r²SCAN+U gives the (01-12) surface plane of rhombohedral Bi2CuFeO6 (R3) a surface energy σ of 0.67 J/m².
DFT-r2SCAN gives YAu4Zn6 (P-6m2) a nearest-neighbour Au–Zn distance of 2.54 angstrom and a nearest-neighbour Y–Au distance of 3.21 angstrom.
r²SCAN + SOC predicts that valence-band holes in orthorhombic Ge2PtY (Immm) (remark: The undoped crystal's own electrons and holes change the coefficient by 10 μV/K or more up to 10²¹ per cm³ at 300 K, up to 10²¹ at 600 K and up to 10²¹ at 900 K, and the second set's often at heavier doping and lower temperature too. Those values hang on the overlap, and on giving electrons and holes the same relaxation time. HSE06 gives these bands no gap) has a maximum PF/τ at 300 K of 0.19 ×10¹⁰ W/(m K² s), a maximum PF/τ at 600 K of 1.3 ×10¹⁰ W/(m K² s) and a maximum PF/τ at 900 K of 2.6 ×10¹⁰ W/(m K² s).
r²SCAN+U predicts that tetragonal Cl2Fe2O5Sr3 (I4/mmm) has a Vzz(Fe) of 5.64 ×10²¹ V/m², a η of the EFG at Fe of 0.00, a Vzz(Cl) of 0.91 ×10²¹ V/m², a η of the EFG at Cl of 0.00, an abs(CQ) for Cl of 1.80 MHz and a highest pure quadrupole resonance frequency of chlorine of 0.901 MHz.
DFT-r2SCAN predicts that monoclinic Cu7IrZn3 (Cm) has an average partial charge on iridium by Bader partitioning of -0.80 e, an average partial charge on copper by Bader partitioning of -0.01 e and an average partial charge on zinc by Bader partitioning of 0.28 e.
DFT-r2SCAN predicts that orthorhombic In2SnTi (Pmma) has a largest site-resolved magnetic moment of 0.80 Bohr magnetons, a saturation magnetisation μ_0M_s of 0.00 T, a magnitude of the spin polarisation P at the Fermi energy of 0.00 % and an energy of the lowest non-ferromagnetic order relative to the ferromagnetic state of -12 meV per magnetic atom.
DFT-r2SCAN gives tetragonal O6Rh2U (P42/mnm) an electron effective mass for density of states calculations of 25 m_e, a NC (300 K) of 3.1e+21 per cm³, an energy of the next conduction band above the lowest one of 0.00 eV, a mh* of 1.9 m_e, a hole DOS effective mass of 4.5 m_e and an effective valence band density of states (300 K) of 2.4e+20 per cm³.
r²SCAN+rVV10 shifted to the HSE06 gap gives RbK5O3 (C2/m) a refractive index n at 47° from [100] (λ = 589 nm) of 1.83, a n (E ∥ b, λ = 589 nm) of 2.05 and a n(589 nm) at 27° from c of 2.06.
DFT-r2SCAN gives hexagonal CaInPt (P-62m) a formation energy from the elements of -0.93 eV per atom.
DFT-r2SCAN predicts that monoclinic AlAs2Ga2P (Cm) has a lowest q = 0 optical phonon frequency ν_opt (minus sign if imaginary) of 90.94 cm^-1, an average κL at 300 K of 34.58 W/(m·K) and a κl,avg (300 K, no isotope scattering) of 35.26 W/(m·K).
r²SCAN+rVV10 gives monoclinic CeScSe4Tl2 (P2/m) a magnetic moment at the Ce site of 1.00 Bohr magnetons.
PET-OMat-S (machine-learned potential) predicts that tetragonal Fe5Tl (P4/mmm) (remark: without LO-TO splitting) has a highest optical phonon frequency at Γ of 256 cm^-1.
DFT-r2SCAN predicts that YFe2GeP (I4mm) (-2.4% uniaxial strain along [110]) has a unit-cell edge length a of 3.861 angstrom, a cell length c of 9.740 angstrom, a mass density of 6.960 g/cc, a nearest-neighbor distance averaged over all atoms of 2.361 angstrom, a shortest Y nearest-neighbour distance of 2.986 angstrom and a longest center-to-vertex distance in the Y coordination polyhedron of 3.861 angstrom.
DFT-r2SCAN predicts that stannite-type Ag2FeS4Sn has a theoretical energy band gap of 0.68 eV.
DFT-r2SCAN predicts that orthorhombic AuCuGa2 (Imm2) has an average partial charge on copper by Bader partitioning of -0.07 e, an average partial charge on gold by Bader partitioning of -0.71 e and an average partial charge on gallium by Bader partitioning of 0.39 e.
In the lab, CaFeO6Si2 (C2/c) shows a bulk modulus of 120 GPa (hedenbergite, single crystal, 298 K, adiabatic). BEEF-vdW, Reuss's bound, as under hydrostatic pressure predicts that monoclinic CaFeO6Si2 (C2/c) has a K0 of 92 GPa.
DFT-r2SCAN gives tetragonal Cu4GaZn3 (P4/mmm) an abs(CQ) for Ga of 0.486 MHz and a highest pure quadrupole resonance frequency of gallium of 0.243 MHz.
DFT-r2SCAN predicts that Mn2VGe (P4/mmm) (remark: metallic, and in good metals electrons carry most of the heat) has a ratio of bulk to shear moduli (K/G) of 1.55, a longitudinal elastic wave velocity (vl) of 5.05 km s⁻¹, a transverse sound velocity of 2.97 km s⁻¹, an average speed of sound of 3.30 km s⁻¹, a TD of 406 K and a minimal lattice thermal conductivity (k_min) of 1.0 W/(m·K).
r²SCAN+D3(BJ)-ATM gives cubic Na2O (sodium monoxide) (Fd-3m) (+2% biaxial strain in the (111) plane) a strain energy per atom of 2.002 meV atom⁻¹ and a half-trace of the in-plane stress tensor (compression negative) of 0.405 GPa.
DFT-r2SCAN predicts that orthorhombic Ge5Sc2 (Pmmn) has an ωp of 4.97 eV, a Fermi velocity vF (rms) of 6.83 ×10⁵ m/s, an interconnect figure of merit ρλ of 15.0 ×10⁻¹⁶ Ω m², a minimum plasma frequency of 2.59 eV, a plasma frequency along the direction where it is highest of 6.15 eV and a ρλ product along the best axis of 10.0 ×10⁻¹⁶ Ω m².
DFT-r2SCAN gives hexagonal Ga2Ni3Y (P6/mmm) a shear modulus μ of 64.9 GPa, a Young's modulus of elasticity of 169 GPa, a Poisson ratio (ν) of 0.30, a mass density of 7.63 g/cc, a bulk modulus of 138 GPa and a universal anisotropy index A^U of 0.03.
DFT-r2SCAN predicts that trigonal Eu2HfN3 (P-3m1) has a mass density of 10.05 g/cc, a decomposition energy ΔEd (compound minus competing phases) of 26 meV atom⁻¹, a cohesive energy of the solid of 5.72 eV per atom and a DOS at EF of 0.74 per eV per atom.
DFT-r2SCAN gives monoclinic As3Fe2S (Pm) a magnetic moment per atom of 0.03 Bohr magnetons per atom.
PBEsol with ACBN0's U's predicts that monoclinic Br8Cs2Hg2Ni (C2/m) has a mean ACBN0 U_p of the most electronegative anion of 4.0 eV.